r²SCAN run on AgPt(SO4)2 [C2/m, monoclinic] finished: elastic stiffness constant C11 = 74.6 GPa, elastic stiffness constant C12 = 28.9 GPa, elastic stiffness constant C13 = 28.8 GPa, elastic stiffness constant C22 = 169 GPa, elastic stiffness constant C23 = 53.3 GPa, elastic stiffness constant C33 = 80.4 GPa
r²SCAN run on cubic tungsten(VI) oxide finished: elastic stiffness constant C11 = 669 GPa, elastic stiffness constant C12 = 50.2 GPa, elastic stiffness constant C44 = 74.9 GPa
r2SCAN+rVV10 run on Cu2C4N2H4SI2 [P-1, triclinic] finished: elastic stiffness constant C44 = 10.3 GPa, elastic stiffness constant C55 = 8.9 GPa, elastic stiffness constant C66 = 7.5 GPa, elastic stiffness constant C14 = -1.2 GPa, elastic stiffness constant C15 = -0.5 GPa, elastic stiffness constant C16 = -3.0 GPa
r²SCAN run on ZrPt7 [I4/mmm] finished: elastic stiffness constant C11 = 307 GPa, elastic stiffness constant C12 = 232 GPa, elastic stiffness constant C13 = 207 GPa, elastic stiffness constant C33 = 325 GPa, elastic stiffness constant C44 = 95.4 GPa, elastic stiffness constant C66 = 113 GPa
r²SCAN run on Mg4In3 [P63/m, hexagonal] finished: elastic stiffness constant C11 = 61.2 GPa, elastic stiffness constant C12 = 37.2 GPa, elastic stiffness constant C13 = 33.9 GPa, elastic stiffness constant C33 = 64.6 GPa, elastic stiffness constant C44 = 6.1 GPa
r²SCAN run on Cu5Zn2Al2 [C2/m, monoclinic] finished: elastic stiffness constant C46 = -2.2 GPa
r²SCAN run on Ba5MgAg2 [I4/mcm, tetragonal] finished: elastic stiffness constant C11 = 22.8 GPa, elastic stiffness constant C12 = 15.6 GPa, elastic stiffness constant C13 = 11.5 GPa, elastic stiffness constant C33 = 22.7 GPa, elastic stiffness constant C44 = 8.3 GPa, elastic stiffness constant C66 = 8.1 GPa
r²SCAN run on Y2Pt [Pnma, orthorhombic] finished: elastic stiffness constant C11 = 104 GPa, elastic stiffness constant C12 = 52.4 GPa, elastic stiffness constant C13 = 56.0 GPa, elastic stiffness constant C22 = 113 GPa, elastic stiffness constant C23 = 59.7 GPa, elastic stiffness constant C33 = 113 GPa
r²SCAN run on LiSrSbS3 [P21/c, monoclinic] finished: elastic stiffness constant C46 = -1.4 GPa
r²SCAN run on HfNiIrPt [Pmmm, orthorhombic] finished: elastic stiffness constant C44 = 166 GPa, elastic stiffness constant C55 = 145 GPa, elastic stiffness constant C66 = 151 GPa
r2SCAN+rVV10 run on SbCl3F2 [I-4] finished: elastic stiffness constant C16 = -3.8 GPa
r2SCAN+rVV10 run on CsVOCl4 [C2] finished: elastic stiffness constant C46 = -0.4 GPa